{"formula": "CuAu2InO6", "sg": "C2/c", "xc": "r²SCAN+rVV10 shifted to the HSE06 gap", "589 nm refractive index for polarization 5° off the c-axis": 2.66, "refractive index along the b axis at 589 nm": 3.38, "refractive index at 589 nm nearly normal to the bc plane": 3.61}
{"formula": "Ag5(BF4)F4", "sg": "I-4", "xc": "r²SCAN shifted to the HSE06 gap", "refractive index for 589 nm light polarised normal to the c axis": 1.74, "refractive index at 589 nm for light polarized along c": 1.72}
{"formula": "CaNiMoO(PO4)2", "sg": "Pnma", "xc": "r²SCAN+U shifted to the HSE06 gap", "na(589 nm)": 1.89, "refractive index along the b axis at 589 nm": 1.90, "refractive index at 589 nm for light polarized along c": 1.95}
{"formula": "ZnBeS2", "sg": "Cm", "xc": "r²SCAN shifted to the HSE06 gap", "refractive index along the b axis at 589 nm": 2.30, "n(589 nm) at 26° from the a axis": 2.32, "589 nm refractive index for polarization 53° off the c-axis": 2.34}